First-principles data

## MgSiAsP in I2_12_12_1, 600 K
r2SCAN results
κL,a: 7.8 W m⁻¹ K⁻¹
lattice thermal conductivity along the b axis: 8.5 W m⁻¹ K⁻¹
κph ∥ c: 7.3 W m⁻¹ K⁻¹

## Cu2AuGaTe4 in I-42m
r2SCAN+rVV10 results
elastic modulus c11: 67.8 GPa
elastic modulus c12: 61.9 GPa
elastic modulus c13: 55.7 GPa
elastic modulus c33: 73.3 GPa
elastic modulus c44: 16.5 GPa
elastic modulus c66: 24.6 GPa

## In2Ga3As4Sb in I-4m2
r2SCAN results
a: 4.190 Å
c-axis length: 29.80 Å

## AuBi2Sb(10-10) slab in R-3m, 11.2 Å thick layer
LDA results
near-Fermi-level density of states (DOS, window half-width ≈ 0.2 eV): 0.499 states/eV per atom

## CdS (cadmium sulfide) in R3m
r2SCAN results
n (E ⊥ c): 2.330
refractive index nc (E ∥ c): 2.337
observed: CdS (P63mc): refractive index 2.477 (single crystal, at 633 nm, along c, uniaxial crystal); CdS (hexagonal (6mm), P63mc): refractive index 2.493 (at 600 nm, in the basal plane)

## Mg2HfTiN4 in P2/m
PBEsol results
wavenumber of the lowest-lying optical phonon at the Brillouin zone centre (negative if imaginary): -171.7 cm-1

## BaTe3 (barium tritelluride) in P-42_1m
r2SCAN+rVV10 results
ρ: 6.14 g cm⁻³
decomposition energy ΔEd (compound minus competing phases): -9 meV atom⁻¹
cohesive energy of the solid: 3.49 eV atom⁻¹

## NaLiLaBiSe4 in Pm, superlattice period 2 + 2
r2SCAN results
remark: doubtful
effective mass of electrons: 0.35 m0

## C10H8Cl2CuI2N2 in P-1, uniaxial strain ε = +0.5% along [100]
r2SCAN-L results
calculated band gap: 0.92 eV

## As(0001) deposited on NbRh3(100)
r2SCAN+rVV10 results
work of separation: 2.46 J/m2
minimum interfacial distance: 2.37 Å
contact potential difference: -0.11 eV

## Sc4IrPd2Zn in R-3m
r2SCAN results
ħω_p: 4.57 eV
Fermi velocity vF (rms): 5.10 ×10⁵ m/s
ρ0 × λ: 12.8 ×10⁻¹⁶ Ω m²
ħω_p,min: 4.51 eV
ωp,max: 4.68 eV
ρ0λ along the best axis: 12.5 ×10⁻¹⁶ Ω m²

## Cu3Au4Al in I4/mmm
r2SCAN results
elastic modulus c11: 218 GPa
elastic modulus c12: 96.7 GPa
elastic modulus c13: 154 GPa
elastic modulus c33: 154 GPa
elastic modulus c44: 70.7 GPa
elastic modulus c66: 7.9 GPa

## Ni2S3 (nickel(III) sulfide) in R-3c
r2SCAN results
bulk modulus B: 110 GPa

## Sr3Al2Bi4 in C2/c
r2SCAN+rVV10 results
Vzz(Al): 0.56 ×10²¹ V/m²
electric field gradient asymmetry η at the aluminum nucleus: 0.81
Al NQCC (absolute value): 1.97 MHz
position of the highest-frequency peak in the aluminum NQR spectrum: 0.539 MHz

## KTlPdBr6 in C2
r2SCAN+SOC results
spin-splitting energy ΔE (VB): 8 meV
coefficient α of the SOC-induced valence-band spin splitting: 0.07 eV Å
spin splitting of the conduction band: 0.00 meV
spin-splitting coefficient α for conduction electrons: 0.05 eV Å

## CdAl4As4Se in R3m, v_Cd center
r2SCAN with HSE06 band edges results
remark: further charges may be stable
zero-phonon line for electron capture in charge state -1: 1.16 eV
Franck-Condon shift dFC for capture of an electron by a center of charge -1: 0.42 eV
average phonon energy for electron capture in charge state -1: 26 meV
HR factor S, lower limit (e⁻ capture, charge state -1): 16.4
classical barrier for electron capture by multiphonon emission at a center of charge -1: 0.33 eV
emission maximum assuming radiative electron capture by a center of charge -1: 0.74 eV

## 1L MoSSe (S side down) supported on IrO2(110)
r2SCAN+rVV10 results
unrelaxed work of adhesion: 0.449 J/m2
interface distance d: 2.294 Å
work function Φ of the contact: 6.061 eV
change in E_vac after adding the 2D layer: -1.200 eV

## LaAgSb in P6_3/mmc
WC results
near-Fermi-level density of states (DOS, window half-width ≈ 0.2 eV): 0.861 states/eV per atom

## SrZnGa2 in Cmcm
r2SCAN results
volume: 21.3 Å3/atom

## monoclinic copper germanium sulfide
vdW-DF-cx results
bulk modulus B: 82 GPa

## Ca2Ag3USe6 in C2/m
r2SCAN+rVV10 results
magnetization M: 0.00 Bohr magnetons per atom

## LaOS in I4/mmm
r2SCAN results
E(VB) − E(VB−1): 0.00 eV

## GaSnF5 in Immm
r2SCAN results
elastic modulus c44: 6.9 GPa
elastic modulus c55: 3.1 GPa
elastic modulus c66: 36.5 GPa

## MgGeO3 (magnesium metagermanate) in P2_1/m, 300 K
r2SCAN+rVV10 results
phonon frequency below which 50% of the heat is carried: 107 cm-1
phonon frequency below which 90% of the heat is carried: 245 cm-1

## VO in Cmcm
r2SCAN+U results
modulus of rigidity: 108 GPa
Young's modulus of elasticity: 272 GPa

## FrGdHgSe3 in Cmcm
r2SCAN+rVV10 results
magnetization M: 0.00 Bohr magnetons per atom

## Ca2IrH5 in I4mm
r2SCAN results
rate of change of the band gap with pressure: 0.2 meV/GPa
calculated derivative of the band gap with respect to ln V: -0.01 eV
calculated direct-gap volume deformation potential aV: -0.01 eV
bulk modulus (K): 55.8 GPa

## AlB2-type YB2 in P6/mmm
r2SCAN results
ħω_p: 5.20 eV
Fermi velocity vF (rms): 6.63 ×10⁵ m/s
ρ0 × λ: 12.2 ×10⁻¹⁶ Ω m²
ħω_p,min: 4.78 eV
ωp,max: 5.40 eV
ρ0λ along the best axis: 11.1 ×10⁻¹⁶ Ω m²

## Li4Yb3Ge2N6 in C2/m
r2SCAN results
volume: 11.8 Å3/atom

## SrZnAsF in P4/nmm
r2SCAN results
Zn NQCC (absolute value): 2.51 MHz
position of the highest-frequency peak in the zinc NQR spectrum: 0.754 MHz
Vzz(As): -0.52 ×10²¹ V/m²
electric field gradient asymmetry η at the arsenic nucleus: 0.00
As NQCC (absolute value): 3.88 MHz
position of the highest-frequency peak in the arsenic NQR spectrum: 1.94 MHz

## Chevrel-phase Mo3Te4, Mn_Mo center, 1 of 12 replaced
HSE06 results
calculated largest spacing between adjacent energy levels near the Fermi level: 0.832 eV
calculated energy separation between the highest filled and lowest empty states: 0.000 eV
observed: undoped Mo3Te4 (hR15, R-3): band gap 0 eV (a metal, no gap)

## C16H20O in P-1
r2SCAN+rVV10 results
calculated band gap: 4.40 eV